First-principles data

We ran HSE06 on hafnium titanate (I4₁md, #109) (+1.2% uniaxial strain along [001]) and found that its calculated direct gap Eg,dir is 4.172 eV, its strain energy is 2.081 meV/atom and its uniaxial stress (tension positive) is 4.832 GPa.
We ran MACE-MPA-0 (machine-learned potential) on ReUB₃ (P6₃/mmc, #194) (+0.8% uniaxial strain along [11-20]) (remark: without LO-TO splitting) and found that its maximum zone-center phonon frequency (no LO-TO splitting) is 859 cm-1.